Simulation summary

When Si₂GeC (P4̄m2) is calculated with LAK (remark: doubtful: it includes the strain energy of another functional's geometry), the SiC–SiGe mixing energy (F4̄3m endmembers as reference) is 507.6 meV atom⁻¹.